Within DFT-r2SCAN, ilmenite-type KSbO3 is found to have a mean electron mass of 0.46 m_e.